Computed values

[PET-OMAD-S (machine-learned potential)] trigonal AlSiCN (space group P3m1, trigonal): bulk modulus K = 199 GPa
[DFT-r2SCAN] hexagonal La3NiAl3Si2 (space group P-62m, hexagonal): bulk modulus K = 76 GPa
[DFT-r2SCAN] tetragonal SrAg6P2 (space group P4/mmm, tetragonal): bulk modulus K = 84 GPa
[DFT-PBEsol] LiHfPtAl (space group F-43m): bulk modulus K = 149 GPa
[DFT-r2SCAN] monoclinic Sr3OS2 (space group C2/c, monoclinic): bulk modulus K = 53 GPa
[DFT-PBEsol] wurtzite GeC (space group P63mc): bulk modulus K = 186 GPa
[r2SCAN+rVV10] monoclinic Cd2As3I (space group C2/c, monoclinic): bulk modulus K = 45 GPa
[DFT-r2SCAN] rhombohedral SrPdCu2Ga4 (space group R-3m, rhombohedral): bulk modulus K = 76 GPa